Formula	Symmetry	Method	Result
hexagonal Zr4C3As	P63/mmc, hexagonal	r²SCAN	Zr 4d projected DOS at the Fermi level (states/eV per Zr atom) 0.33; C 2p projected DOS at the Fermi level (states/eV per C atom) 0.078; As 4s projected DOS at the Fermi level (states/eV per As atom) 0.008; As 4p projected DOS at the Fermi level (states/eV per As atom) 0.25
monoclinic Ta2MnSe6	C2/m, monoclinic	r2SCAN+rVV10	Mn 3d projected DOS at the Fermi level (states/eV per Mn atom) 0.28; Ta 5d projected DOS at the Fermi level (states/eV per Ta atom) 1.01; Se 4p projected DOS at the Fermi level (states/eV per Se atom) 0.18
orthorhombic IrCoY2Si4	Amm2, orthorhombic	r²SCAN	Y 4d projected DOS at the Fermi level (states/eV per Y atom) 0.50; Co 3d projected DOS at the Fermi level (states/eV per Co atom) 0.63; Ir 5d projected DOS at the Fermi level (states/eV per Ir atom) 0.32; Si 3p projected DOS at the Fermi level (states/eV per Si atom) 0.22
hexagonal RhMnSi	P-62m, hexagonal	r²SCAN	Mn 3d projected DOS at the Fermi level (states/eV per Mn atom) 0.21; Rh 4d projected DOS at the Fermi level (states/eV per Rh atom) 0.25; Si 3p projected DOS at the Fermi level (states/eV per Si atom) 0.17
rhombohedral Sn2Ag2Mg2La	R-3m, rhombohedral	r²SCAN	La 5d projected DOS at the Fermi level (states/eV per La atom) 0.78; La 4f projected DOS at the Fermi level (states/eV per La atom) 0.095; Ag 4d projected DOS at the Fermi level (states/eV per Ag atom) 0.029; Sn 5s projected DOS at the Fermi level (states/eV per Sn atom) 0.018; Sn 5p projected DOS at the Fermi level (states/eV per Sn atom) 0.27
rhombohedral La6TeBr8	R-3, rhombohedral	r2SCAN+rVV10	La 5d projected DOS at the Fermi level (states/eV per La atom) 0.84; La 4f projected DOS at the Fermi level (states/eV per La atom) 0.25; Te 5s projected DOS at the Fermi level (states/eV per Te atom) 0.00; Te 5p projected DOS at the Fermi level (states/eV per Te atom) 0.050; Br 4p projected DOS at the Fermi level (states/eV per Br atom) 0.036
triclinic Ti5GaSe8	P1, triclinic	r²SCAN	Ga 4s projected DOS at the Fermi level (states/eV per Ga atom) 0.010; Ga 4p projected DOS at the Fermi level (states/eV per Ga atom) 0.11; Ti 3d projected DOS at the Fermi level (states/eV per Ti atom) 0.80; Se 4p projected DOS at the Fermi level (states/eV per Se atom) 0.058
Cs3AgPo	P63/m	r2SCAN+rVV10	Ag 4d projected DOS at the Fermi level (states/eV per Ag atom) 0.006; Po 6p projected DOS at the Fermi level (states/eV per Po atom) 0.10